First-principles data

* Cu$_8$PdSc$_3$ (#156): r²SCAN distance to the convex hull 22 meV per atom, E$_{coh}$ per atom 4.24 eV atom⁻¹, density of states at the Fermi level 0.62 per eV per atom, unrenormalized Sommerfeld coefficient γ$_0$ 17.5 mJ/(mol K²), density 7.35 g/cm^3
* Au$_2$AgCa (#123): r²SCAN distance to the convex hull 81 meV per atom, E$_{coh}$ per atom 3.44 eV atom⁻¹, density of states at the Fermi level 0.27 per eV per atom, unrenormalized Sommerfeld coefficient γ$_0$ 2.52 mJ/(mol K²), density 11.07 g/cm^3, formation energy per atom including spin-orbit coupling -0.482 eV atom⁻¹
* Fe$_2$Pr (#227): PBEsol+DMFT Sommerfeld coefficient 45.93 mJ/(mol K²)
* lanthanum yttrium sulfide (LaYS3) (#11): r²SCAN constant-volume heat capacity at 50 K 30.5 J/(mol K), constant-volume heat capacity at 100 K 73.0 J/(mol K), constant-volume heat capacity at 200 K 106.5 J/(mol K), constant-volume heat capacity at 298 K 116.0 J/(mol K), constant-volume heat capacity at 600 K 122.5 J/(mol K), constant-volume heat capacity at 1000 K 124.0 J/(mol K)
* ThCr2Si2-type Pd$_2$LaAs$_2$: r²SCAN distance to the convex hull 24 meV per atom, E$_{coh}$ per atom 4.56 eV atom⁻¹, density of states at the Fermi level 0.30 per eV per atom, unrenormalized Sommerfeld coefficient γ$_0$ 3.55 mJ/(mol K²), density 8.51 g/cm^3 [experimental value: Sommerfeld coefficient = 5.55 mJ/(mol K²) (ThCr2Si2 type, collapsed tetragonal, specific heat)]
* NbNiP8 (P-31c): r²SCAN E$_{coh}$ per atom 4.17 eV atom⁻¹, density of states at the Fermi level 0.25 per eV per atom, unrenormalized Sommerfeld coefficient γ$_0$ 6.0 mJ/(mol K²), density 4.33 g/cm^3
* Fe3RuPt12 (P4/mmm): r²SCAN distance to the convex hull 22 meV per atom, E$_{coh}$ per atom 5.75 eV atom⁻¹, density of states at the Fermi level 0.77 per eV per atom, unrenormalized Sommerfeld coefficient γ$_0$ 29.0 mJ/(mol K²), density 18.37 g/cm^3, formation energy per atom including spin-orbit coupling -0.201 eV atom⁻¹
* Ti$_3$Ge (#223): PBEsol+DMFT Sommerfeld coefficient 17.652 mJ/(mol K²)
* Al$_4$PtCaGe$_2$ (#166): r²SCAN distance to the convex hull 0.0 meV per atom, E$_{coh}$ per atom 4.41 eV atom⁻¹, density of states at the Fermi level 0.30 per eV per atom, unrenormalized Sommerfeld coefficient γ$_0$ 5.60 mJ/(mol K²), density 5.11 g/cm^3, formation energy per atom including spin-orbit coupling -0.675 eV atom⁻¹
* Zn$_{10}$YSr (#47): r²SCAN distance to the convex hull 12 meV per atom, E$_{coh}$ per atom 2.01 eV atom⁻¹, density of states at the Fermi level 0.31 per eV per atom, unrenormalized Sommerfeld coefficient γ$_0$ 8.8 mJ/(mol K²), density 6.63 g/cm^3
* PbCo$_5$ (#65): PBEsol+DMFT Sommerfeld coefficient 98.88 mJ/(mol K²)
* Nb$_9$Ta (#123): r²SCAN distance to the convex hull 2 meV per atom, E$_{coh}$ per atom 6.58 eV atom⁻¹, density of states at the Fermi level 1.38 per eV per atom, unrenormalized Sommerfeld coefficient γ$_0$ 32.6 mJ/(mol K²), density 9.37 g/cm^3, formation energy per atom including spin-orbit coupling 0.000 eV atom⁻¹ [experimental value: Nb0.9Ta0.1 (alloy, Im-3m): Sommerfeld coefficient = 7.85 mJ/(mol K²)]